DFT results

Task: estimate the r²SCAN+rVV10 result for Ba2CaWO6(101) on TiS2(0001).
Answer: work of separation 0.59 J/m², shortest distance across 2.88 Å and interface dipole -2.50 eV

Task: estimate the r²SCAN+rVV10 result for zinc-blende BN(110) on Ga2Se3(010).
Answer: work of separation 0.24 J/m², shortest distance across 3.05 Å and interface dipole -0.08 eV

Q: What does r²SCAN+rVV10 give for hexagonal MoS2(0001) on SrS2(112)?
A: The work of separation is 0.43 J/m², the shortest distance across is 2.97 Å and the interface dipole is 0.75 eV.

Task: estimate the r²SCAN+rVV10 result for MgTe(10-10) on Si(100), lattice match 2.
Answer: work of separation 0.971 J/m², shortest distance across 2.58 Å and interface dipole 0.0887 eV

Task: estimate the r²SCAN+rVV10 result for Hf3Te2(001) on LaCd(100).
Answer: work of separation 1.46 J/m², shortest distance across 3.12 Å and contact potential 1.20 eV

Q: What does r²SCAN+rVV10 give for Pm(0001) on AlN(0001)A, lattice match 2 (remark: this method failed a lab check: work of separation)?
A: The work of separation is 3.20 J/m².

Task: estimate the r²SCAN+rVV10 result for ScSe(100) on WC(10-10).
Answer: work of separation 2.64 J/m², shortest distance across 2.13 Å and contact potential -2.41 eV

Task: estimate the r²SCAN+rVV10 result for Ti9Se2(010) on BaPd(010).
Answer: work of separation 1.32 J/m², shortest distance across 2.51 Å and contact potential 1.86 eV